## YTiCo4 intermetallic in F-43m, #216
r2SCAN results
shear modulus: 41.0 GPa
Young's modulus (Y): 112 GPa
Poisson's ratio: 0.36
density ρ: 7.37 g/cm³
bulk modulus −V(∂P/∂V): 137 GPa
AU: 1.7

## Ir2CuAl4 intermetallic in R-3m, #166, V_Ir^0 defect, Ir-rich
r2SCAN results
E_f: 2.91 eV

## ZnSnS3 (zinc tin sulfide) in R-3, #148
r²SCAN+D3(BJ) results
formation energy from the elements: -0.67 eV atom⁻¹

## SnP2O7 in P21/c, #14
r2SCAN results
principal component of the electric field gradient at the tin site: -3.04 ×10²¹ V/m²
electric field gradient asymmetry η at the tin nucleus: 0.94

## ScInS2 in R-3m, In on S's site
r²SCAN with HSE06 band edges results
remark: further charges may be stable
zero-phonon line (ZPL) for hole capture at q = +2: 0.48 eV
relaxation energy E_rel (hole capture, initial charge +2): 0.38 eV
⟨ħω⟩ (h⁺ capture, initial q = +2): 20 meV
lower limit on the Huang–Rhys factor for hole capture by a center of charge +2: 19.0
ΔEb (classical, nonradiative hole capture, q = +2): 0.01 eV

## Ag2Hg2AsI3 in P-4m2, #115
r2SCAN results
formation energy from the elements: -0.22 eV atom⁻¹

## CoO2 in C2/m
HSE06 results
theoretical Eg (direct): 1.12 eV

## LuBiCd2O6 (lutetium bismuth cadmium oxide) in R-3, #148
r2SCAN results
Bader volume averaged over Lu sites: 11.7 Å^3
Bader volume averaged over Bi sites: 12.2 Å^3
Bader volume averaged over Cd sites: 15.5 Å^3
Bader volume averaged over O sites: 13.6 Å^3